First-principles data

formula & symmetry & method & remark & bulk over shear modulus & longitudinal sound speed [km/s] & transverse sound speed [km/s] & mean sound speed [km/s] & Debye temperature [K] & minimum lattice thermal conductivity [W/(m K)] \\
\hline
Y5ZrAs6 & C2/m & r2SCAN & metallic, and in good metals electrons carry most of the heat & 1.44 & 5.46 & 3.28 & 3.63 & 376 & 0.81 \\
YNi6Si6 & P-4b2 & r2SCAN & metallic, and in good metals electrons carry most of the heat & 2.09 & 6.96 & 3.76 & 4.20 & 538 & 1.5 \\
NaCl-type holmium monoarsenide & - & r2SCAN & metallic, and in good metals electrons carry most of the heat & 1.40 & 4.48 & 2.71 & 2.99 & 309 & 0.66 \\
AlZn$_{5}$Au$_{6}$ & C2/m, no. 12 & r2SCAN & metallic, and in good metals electrons carry most of the heat & 5.57 & 3.52 & 1.34 & 1.52 & 181 & 0.55 \\
AgCu3Cr4O12 & Im-3 & r2SCAN+U & metallic, and in good metals electrons carry most of the heat & 2.19 & 7.70 & 4.10 & 4.59 & 646 & 2.0 \\
NiBSe$_{3}$ & C2/m, no. 12 & r2SCAN+rVV10 & - & 1.96 & 3.81 & 2.10 & 2.34 & 266 & 0.65 \\
Pt$_{4}$BaB & P6/mmm, no. 191 & r2SCAN & metallic, and in good metals electrons carry most of the heat & 3.38 & 3.90 & 1.80 & 2.02 & 233 & 0.62 \\
GaRhTiMg & F$\bar{4}$3m, no. 216 & r2SCAN & - & 2.61 & 5.62 & 2.83 & 3.17 & 384 & 1.0 \\
Mn2Te3O8 & C2/c & r2SCAN+U & - & 1.77 & 3.91 & 2.22 & 2.47 & 292 & 0.73 \\
MnSeF & P3m1, no. 156 & r2SCAN+rVV10 & metallic, and in good metals electrons carry most of the heat & 2.75 & 3.40 & 1.68 & 1.89 & 217 & 0.56 \\
ScPt9Sn2 & P4/mmm & r2SCAN & metallic, and in good metals electrons carry most of the heat & 2.93 & 4.28 & 2.07 & 2.33 & 275 & 0.74 \\
Ti$_{2}$SbS$_{6}$ & C2/m, no. 12 & r2SCAN+rVV10 & metallic, and in good metals electrons carry most of the heat & 1.79 & 4.30 & 2.43 & 2.70 & 291 & 0.67 \\
InAu$_{2}$LaGe & P4/nmm, no. 129 & r2SCAN & metallic, and in good metals electrons carry most of the heat & 2.61 & 3.63 & 1.83 & 2.05 & 216 & 0.51 \\
NbZr$_{5}$C$_{5}$ & C2/m, no. 12 & r2SCAN & metallic, and in good metals electrons carry most of the heat & 1.46 & 7.84 & 4.69 & 5.19 & 644 & 1.7 \\
Ni$_{4}$La$_{5}$ & C2/m, no. 12 & r2SCAN & metallic, and in good metals electrons carry most of the heat & 2.89 & 2.92 & 1.42 & 1.59 & 163 & 0.38 \\
Zr2TiNi2Pd2As4 & Pm & r2SCAN & metallic, and in good metals electrons carry most of the heat & 2.15 & 5.39 & 2.89 & 3.22 & 376 & 0.95 \\
Sr3In2Ga2 & C2/m & r2SCAN & metallic, and in good metals electrons carry most of the heat & 1.45 & 3.79 & 2.27 & 2.51 & 238 & 0.47 \\
RuFeTaTi & P4mm, no. 99 & r2SCAN & metallic, and in good metals electrons carry most of the heat & 2.17 & 5.54 & 2.96 & 3.31 & 404 & 1.1 \\
InMoF6 & R-3 & r2SCAN+U & - & 1.12 & 3.36 & 2.14 & 2.35 & 288 & 0.72 \\
Au6InSn & I4/mmm & r2SCAN & metallic, and in good metals electrons carry most of the heat & 5.68 & 3.01 & 1.13 & 1.29 & 143 & 0.41 \\
RhFeF$_{6}$ & R$\bar{3}$, no. 148 & r2SCAN+U & - & 1.15 & 4.47 & 2.83 & 3.11 & 404 & 1.1 \\
Li$_{8}$N$_{2}$Te & I4$_{1}$md, no. 109 & r2SCAN & - & 1.27 & 6.20 & 3.84 & 4.24 & 553 & 1.5 \\
ZnSnF$_{6}$ (zinc hexafluorostannate) & R$\bar{3}$, no. 148 & r2SCAN & - & 0.94 & 3.67 & 2.43 & 2.66 & 335 & 0.85 \\
MnNiSb4 & P2/m & r2SCAN & metallic, and in good metals electrons carry most of the heat & 1.87 & 3.93 & 2.20 & 2.44 & 257 & 0.58 \\